First-principles data

Ba3LaTi4O12 in P4/mmm
functional: HSE06 hybrid DFT
sizes of the largest moments within atomic spheres (Ti): 0.18 μB

Ru2Ni in C2/c
functional: HSE06 hybrid DFT
density of states within about 0.2 eV of the Fermi level: 0.653 states/eV per atom

rhombohedral Ca3NiMnO6 in #167
functional: r2SCAN meta-GGA
density: 4.37 g/cm³
energy above competing phases: 1 meV/atom
cohesive energy: 5.42 eV/atom

monoclinic CaSbO3 in #12
functional: r2SCAN meta-GGA
hole mass (harmonic mean over directions): 1.044 m_e
shear modulus (Hill average): 49.41 GPa
Young's modulus (Hill average): 133.2 GPa
Poisson's ratio (Hill average): 0.347
longitudinal speed of sound in a polycrystal: 6.410 km/s